Simulation summary

We ran r2SCAN+rVV10 on SbSiTe3 (#148) and found that its incompressibility is 25 GPa.
When BaSnRhGe2 (#42) is calculated with PET-OMat-S (machine-learned potential), the incompressibility is 69 GPa.
We ran r²SCAN on CsCl-type nickel beryllide and found that its incompressibility is 199 GPa.
We ran rVV10 on NbMoSe4 (#59) and found that its incompressibility is 48 GPa.
We ran PBEsol on Li2PbGeS3Se (Cm) and found that its incompressibility is 42 GPa.
When K2SnCl4 (potassium tetrachlorostannate(II)) (#9) is calculated with r²SCAN, the incompressibility is 14 GPa.
When CaCu2In (#51) is calculated with PBEsol, the incompressibility is 67 GPa.
When PtSnSe (#29) is calculated with r²SCAN, the incompressibility is 117 GPa.
We ran r²SCAN on LaCrSe3 (Pnma) and found that its incompressibility is 75 GPa.
When NaCuAl2Te4 (I-42m) is calculated with r2SCAN+rVV10, the incompressibility is 44 GPa.
When PaCN (#12) is calculated with r²SCAN, the incompressibility is 176 GPa.
We ran r²SCAN on YCd3 (#63) and found that its incompressibility is 63 GPa.
We ran r²SCAN on Sr4Pt2Ga3 (C2/m) and found that its incompressibility is 41 GPa.
When Y3VFe8 (#160) is calculated with r²SCAN, the incompressibility is 106 GPa.
We ran r²SCAN on NbFeSi (#62) and found that its incompressibility is 183 GPa.
We ran PBEsol+SOC on HfAgZn2 (#225) (on the lattice of LaAgZn2) and found that its incompressibility is 33 GPa.
We ran BEEF-vdW on NbCu (#123) and found that its incompressibility is 155 GPa.
When Co2MnPd (#129) is calculated with PBEsol, the incompressibility is 191 GPa.
When Ba2Fe3HP6O22 (#2) is calculated with r2SCAN+U, the incompressibility is 76 GPa.
When YPtAs (#194) is calculated with r²SCAN, the incompressibility is 122 GPa.
When Ni(NO3)2 (nickel nitrate) (#205) is calculated with r2SCAN+U, the incompressibility is 55 GPa.
We ran r²SCAN on LiMgSn2Ta3WO16 (#113) and found that its incompressibility is 159 GPa.
When ScHf4C5 (#87) is calculated with r²SCAN, the incompressibility is 226 GPa.
We ran r²SCAN on MnPd5 (#189) and found that its incompressibility is 168 GPa.
When Ho6MnTe2 (#189) is calculated with r2SCAN+rVV10, the incompressibility is 61 GPa.
We ran r²SCAN on WMnFe (#166) and found that its incompressibility is 202 GPa.
We ran r²SCAN on CaB2C16 (#12) and found that its incompressibility is 111 GPa.
We ran r2SCAN+rVV10 on C12H20N12Na2NiO18 (#2) and found that its incompressibility is 34 GPa.
When WIr3Ni4 (I4/mmm) is calculated with MACE-MPA-0 (machine-learned potential), the incompressibility is 275 GPa.
We ran r²SCAN on Ti3AlN (#221) and found that its incompressibility is 174 GPa.
We ran r2SCAN+U+rVV10 on Cs3W2Cl9 (#194) and found that its incompressibility is 16 GPa.
When ordered TiCuIn0.5Ga0.5 (#187) is calculated with PBEsol, the incompressibility is 129 GPa.